{"formula": "tetragonal MoSi2 (001) deposited on cubic LiCl (100)", "xc": "r²SCAN+rVV10", "smallest cross-interface atomic separation [Å]": 3.14, "potential step due to the interface dipole [eV]": 0.235}
{"formula": "monoclinic La2Si2O7 (011) deposited on cubic PbTiO3 (110)", "xc": "r²SCAN+rVV10", "smallest cross-interface atomic separation [Å]": 2.25, "potential step due to the interface dipole [eV]": -0.73}
{"formula": "orthorhombic CaAg (010) deposited on TiSi2 (010) (Cmcm)", "xc": "r²SCAN+rVV10", "smallest cross-interface atomic separation [Å]": 2.73, "work function difference (film minus the substrate) [eV]": -2.59}
{"formula": "P21/c Pd7Se2(001) on I41md NbAs(001)", "xc": "r²SCAN+rVV10", "smallest cross-interface atomic separation [Å]": 2.49}